compound; space group; system; theory; result
ScRh2Ge; I4/mmm, No. 139; -; r²SCAN; average interband dielectric loss factor ε″ over the 800–2500 nm band 13
ordered Hf0.5Zr0.25Ti0.25O2; P-42m, No. 111; (001) biaxial strain, ε = -1%; GGA-PBEsol; total (electronic + ionic) dielectric constant 31.0